DFT results

crystal & symmetry & system & theory & remark & tunnelling current at a reverse bias of 0.3 V [log₁₀ of A/cm²] \\
\hline
K$_2$NiP$_2$ & #63 & plane: (0 0 1), donors: 5, acceptors: 5, bias: 0.3, permittivity: 3.2 & Kwant, on bands from HSE06 with spin-orbit coupling & with a chosen permittivity of 3.2 & 0.94 \\